Calculated properties

Task: estimate the DFT (r2SCAN) result for Sn3NiSr [No. 31].
Answer: plasma energy ħω_p 2.97 eV, r.m.s. Fermi speed 4.87 ×10⁵ m/s, bulk resistivity × electron mean free path 29.5 ×10⁻¹⁶ Ω m², plasma frequency along the direction where it is lowest 2.55 eV, Drude plasma energy (maximum over directions) 3.42 eV and electrical resistivity times electron mean free path (ρ·λ) for transport along the best axis 22.8 ×10⁻¹⁶ Ω m²

Q: What does HSE06 + SOC give for Ga2Te5 [No. 87]?
A: The intrinsic a-axis conductivity per unit relaxation time (σa/τ) at T = 900 K is 0.0032 ×10¹⁸ per Ω m s and the undoped conductivity σ along lattice vector c divided by scattering time τ at 900 K is 0.0029 ×10¹⁸ per Ω m s.

Q: What does DFT (r2SCAN) give for Be12Co [No. 139]?
A: The electron count per formula unit in the interstitial region is 13.98.

Q: What does DFT (r2SCAN) give for Ga3RhSr4 [No. 25] (remark: metallic, and in good metals electrons carry most of the heat)?
A: The bulk/shear modulus ratio is 1.80, the longitudinal acoustic velocity is 3.60 km/s, the transverse speed of sound is 2.04 km/s, the average sound velocity is 2.26 km/s, the Debye temperature is 217 K and the minimum lattice contribution to the thermal conductivity is 0.44 W/m-K.

Q: What does r²SCAN+rVV10 give for FrMnTe2 [C2/c]?
A: The net spin moment is 1.0 μB/atom.

Task: estimate the hybrid DFT (HSE06) result for V3TeI4Br3 [No. 1].
Answer: theoretical single-layer band gap 1.50 eV

Task: estimate the r²SCAN with HSE06 band edges result for a H interstitial in Aurivillius-phase Ta2Bi2CaO9 [No. 36] (growth conditions giving the lowest defect formation energy).
Answer: formation energy in the +1 charge state with the Fermi level at the valence band maximum -1.91 eV and formation energy in the -1 charge state with the Fermi level at the valence band maximum 5.32 eV

Task: estimate the DFT (r2SCAN) result for CuPt4Sr2As3 [No. 115].
Answer: plasma energy ħω_p 4.18 eV, r.m.s. Fermi speed 5.62 ×10⁵ m/s, bulk resistivity × electron mean free path 16.2 ×10⁻¹⁶ Ω m², plasma frequency along the direction where it is lowest 3.34 eV, Drude plasma energy (maximum over directions) 4.55 eV and electrical resistivity times electron mean free path (ρ·λ) for transport along the best axis 13.5 ×10⁻¹⁶ Ω m²